Computed values

We ran r²SCAN on the Ga_Fe defect (next to 8 Fe) in Fe3Al (Fm-3m, cubic) (16.7% Ga-doped) (remark: doubtful: the cells may differ in a second way, such as a distortion that only some of them made, so their differences needn't come from the stated change) and found that its average nearest-neighbor distance at the 8-coordinate dopant site is 2.552 Å and its change in cell volume per atom is 3.820 %.
We ran PBEsol on the Er_Sr defect (8-fold site) in SrHfO3 (Cmcm, orthorhombic) (1/8 substitution) (remark: doubtful: the cell's symmetry or starting geometry may have kept it from a lower structure) and found that its average nearest-neighbor distance at the 8-coordinate dopant site is 2.665 Å and its change in cell volume per atom is -0.546 %.